Simulation summary

Within HSE06+D3, Bi3TeCl7 [P3m1, trigonal] is found to have a volume of the conventional unit cell of 344.9 Å³ and a number of formula units Z of 1.
LuAlO3 [Pnma, orthorhombic] was studied in HSE06, where its volume of the conventional unit cell equals 198.6 Å³, its number of formula units Z equals 4 and its volume per atom equals 9.930 Å³.
Within r2SCAN, Sc2AlN3 [C2/c, monoclinic] is found to have a volume of the conventional unit cell (24 atoms) of 250.4 Å³ and a volume per atom of 10.43 Å³.
Within MACE-MPA-0 (machine-learned potential), Mg5SSe4 [I4/mmm, tetragonal] is found to have a volume of the conventional unit cell of 404.7 Å³ and a number of formula units Z of 2.
BeReN2 [P63/mmc, hexagonal] was studied in PET-MAD-S 1.6 (machine-learned potential), where its volume of the conventional unit cell equals 65.45 Å³ and its number of atoms in the cell equals 8.
MgGa2GeN4 [I-4, tetragonal] was studied in r2SCAN, where its volume of the conventional unit cell (16 atoms) equals 184.2 Å³.
Within PBEsol, K2AgAs [Cmcm, orthorhombic] is found to have a volume of the conventional unit cell (Z = 4) of 463.2 Å³.
Within r2SCAN, V2SiO4 [Fd-3m] is found to have a volume of the conventional unit cell of 552.7 Å³, a number of formula units Z of 8 and a volume per atom of 9.870 Å³.
ScInN2 [R3m, rhombohedral] was studied in PBE, where its volume of the conventional unit cell (hexagonal axes, 12 atoms) equals 184.0 Å³.
Within r2SCAN, KInSn2 [P212121, orthorhombic] is found to have a volume of the conventional unit cell (Z = 4) of 513.3 Å³.
Within rev-vdW-DF2, Si2Ge2SSe7 [Cm, monoclinic] is found to have a volume of the conventional unit cell of 528.9 Å³, a number of formula units Z of 2 and a volume per atom of 22.04 Å³.
Within PET-MAD-S 1.6 (machine-learned potential), SrAgSn [P-62m] is found to have a volume of the conventional unit cell (Z = 3) of 242.7 Å³.
Within r2SCAN+rVV10, PbSiBi2 [R3m] is found to have a volume of the conventional unit cell (hexagonal axes) of 410.1 Å³, a number of atoms in the cell of 12 and a volume per atom of 34.18 Å³.
Mn2AlIn [P4/mmm] was studied in PBEsol, where its volume of the conventional unit cell equals 58.27 Å³, its number of formula units Z equals 1 and its volume per atom equals 14.57 Å³.
Within r2SCAN, full-Heusler Ni2HfSn is found to have a volume of the conventional unit cell (16 atoms) of 240.8 Å³.
H2ZnF4 [C2/m, monoclinic] was studied in rev-vdW-DF2, where its volume of the conventional unit cell (Z = 2) equals 132.2 Å³ and its volume per atom equals 9.442 Å³.
Within r2SCAN, ZnSb3O8 [Immm, orthorhombic] is found to have a volume of the conventional unit cell (Z = 2) of 286.6 Å³.
Within PET-OMAD-S (machine-learned potential), In3P2Sb [Cm, monoclinic] is found to have a volume of the conventional unit cell of 677.0 Å³, a number of formula units Z of 4 and a volume per atom of 28.21 Å³.
TiTaMnPt [F-43m, cubic] was studied in MACE-MPA-0 (machine-learned potential), where its volume of the conventional unit cell (Z = 4) equals 243.5 Å³.
Bi3Al2Te3I2Br7 [Cm, monoclinic] was studied in rev-vdW-DF2, where its volume of the conventional unit cell (34 atoms) equals 1248 Å³ and its volume per atom equals 36.70 Å³.
Sr3SiO [Imma, orthorhombic] was studied in r2SCAN, where its volume of the conventional unit cell (Z = 4) equals 514.0 Å³ and its volume per atom equals 25.70 Å³.
Within r2SCAN, LaAlTeO6 [P-31c, trigonal] is found to have a volume of the conventional unit cell (Z = 2) of 233.3 Å³.
Within OFR2, YV2Ge2 [I4/mmm, tetragonal] is found to have a volume of the conventional unit cell of 169.8 Å³, a number of atoms in the cell of 10 and a volume per atom of 16.98 Å³.
B6Ge [R-3m, rhombohedral] was studied in rev-vdW-DF2, where its volume of the conventional unit cell (hexagonal axes, Z = 6) equals 401.7 Å³.